First-principles data

Task: estimate the r²SCAN with spin–orbit coupling result for K$_2$Be$_3$Se$_4$ [#13].
Answer: spin-orbit-induced spin splitting in the valence band 0.00 meV, valence-band spin-splitting coefficient α 0.00 eV Å, spin splitting of the conduction band 0.00 meV and spin-splitting parameter α of the conduction band 0.00 eV Å